Calculations on ZrTi5Ga2O2 (zirconium titanium gallium oxide) in Amm2, orthorhombic (cell parameters taken from Hf5ZrGa2O2) with HISS yield a calculated band gap of 0.00 eV. With r2SCAN, we obtain for the Hf-V-W compound Hf2V3W in R-3m, rhombohedral a DOS(EF) (with SOC) of 1.39 per eV per atom and a binding energy per atom relative to free atoms (SOC included) of 5.63 eV per atom. With HSE06 + SOC, we obtain for the interface of cadmium selenide with MgSSe (Se fraction 0.9375) on InP(001) an Ec(MgS0.0625Se0.9375) - Ec(CdSe) of 1.30 eV, an Ev(CdSe) - Ev(MgS0.0625Se0.9375) of 0.942 eV, a calculated Eg(CdSe) of 1.30 eV and a calculated Eg(MgS0.0625Se0.9375) of 3.54 eV. Calculations on the Ru-Co-Ni compound RuCo2Ni in Cm, monoclinic (at 16 GPa) with r2SCAN yield a calculated band gap of 0.00 eV. With r2SCAN+DMFT at 600 K with a fixed double counting, paramagnetic, we obtain for Ti4MnIn2Al in P4/mmm (double counting: fixed, bands: r2scan, kelvin: 600) a PM-state E_gap (DMFT) of 0.0 eV, a DMFT mass renormalization of 1.27, a linear specific-heat coefficient γ (DMFT, per f.u.) of 13.3 mJ/(mol K²), a maximum single-axis long-lived local moment of the paramagnetic phase from DMFT of 0.30 Bohr magnetons and a largest instantaneous local magnetic moment along one axis from DMFT of 1.97 Bohr magnetons. With r2SCAN+rVV10 on a learned potential's paths, we obtain for Zn diffusion via vacancies in ordered Cd0.5Zn0.5Te in P-4m2, tetragonal (ion charge: 2, path: the easiest that leads in all three directions) a 3D percolation barrier for hops only between the migrating ion's own lattice sites of 1.64 eV. Calculations on Al4SbN3 in P21, monoclinic with PBEsol yield a lowest optical phonon frequency at Γ (imaginary shown as negative) of 90.73 1/cm. With r2SCAN, we obtain for Zr3S4 (zirconium sulfide) in C2/m, monoclinic a modulus of elasticity in shear of 42 GPa and a modulus of elasticity in tension of 110 GPa.